Computed values

With r2SCAN meta-GGA, we obtain for tetragonal YCmV2O8 in I-4m2, #119 an electric field gradient (EFG) V_zz at yttrium nuclei of 2.48 ×10²¹ V/m² and a η_Q(Y) of 0.00.
With r2SCAN meta-GGA, we obtain for orthorhombic Sc3CoPd2Ag3Zn3 in Imm2, #44 a ΔH_f of -0.39 eV per atom.
Calculations on tetragonal scandium zirconium tantalum carbide (ScZrTa2C4) in I4/mmm, #139 with r2SCAN meta-GGA yield an interband imaginary permittivity ε″ at 3 eV of 12 and an interband imaginary permittivity ε″ at 5 eV of 11.
Calculations on monoclinic Ca2Ge3O8 in C2/m, #12 with r2SCAN meta-GGA yield a K_0 of 148 GPa.
With r2SCAN meta-GGA, we obtain for cubic tantalum zinc carbide (Ta3Zn3C) in Fd-3m, #227 an atomic volume of 14.2 Å3/atom.
With r2SCAN+rVV10, we obtain for orthorhombic perovskite lanthanum indate a calculated Kane energy parameter of the lowest vertical band-to-band transition of 0.00 eV.
With r2SCAN meta-GGA, we obtain for marcasite-type nickel diselenide in Pnnm, #58 an electron effective mass of 1.10 m_e.
With r2SCAN meta-GGA, we obtain for the complex formed by Hf replacing Zr and Ga replacing Zr in monoclinic zirconia a (0/-1) defect level above the top of the valence band of 0.14 eV.